Simulation summary

MACE-MPA-0 (machine-learned potential) gives GaY8Sb3Te4 (R-3m, rhombohedral) a G_Hill of 32.57 GPa, a modulus of elasticity (Hill average) of 81.60 GPa, a single-crystal elastic constant C11 of 95.99 GPa, a single-crystal elastic constant C12 of 28.59 GPa, a single-crystal elastic constant C13 of 40.58 GPa and a single-crystal elastic constant C33 of 83.57 GPa.